{"compound": "Cu4Au2Ga intermetallic", "space_group": "Cmmm", "method": "r2SCAN", "E above hull [meV atom⁻¹]": 70, "energy of cohesion [eV atom⁻¹]": 3.63, "total DOS at the Fermi energy [per eV per atom]": 0.35, "γ_band [mJ/(mol K²)]": 5.81, "mass per unit volume [g/cm3]": 11.9, "ΔEf with SOC [eV atom⁻¹]": -0.027}
{"compound": "erbium iridium germanide (Er3Ir4Ge13)", "space_group": "Pm-3n", "method": "r2SCAN", "E above hull [meV atom⁻¹]": 63, "total DOS at the Fermi energy [per eV per atom]": 0.33, "γ_band [mJ/(mol K²)]": 15.6, "mass per unit volume [g/cm3]": 10.26}
{"compound": "ZrNi2In3 intermetallic", "space_group": "P6/mmm", "method": "PBEsol+DMFT", "coefficient of the T-linear term in the electronic heat capacity [mJ/(mol K²)]": 8.100}
{"compound": "I1 O6 Pb1 Rb1", "space_group": "P6322", "method": "r2SCAN", "heat capacity at constant volume (50 K) [J/(mol K)]": 45.9, "heat capacity at constant volume (100 K) [J/(mol K)]": 83.7, "heat capacity at constant volume (200 K) [J/(mol K)]": 139.5, "heat capacity at constant volume (298 K) [J/(mol K)]": 172.8, "heat capacity at constant volume (600 K) [J/(mol K)]": 208.8, "heat capacity at constant volume (1000 K) [J/(mol K)]": 218.7}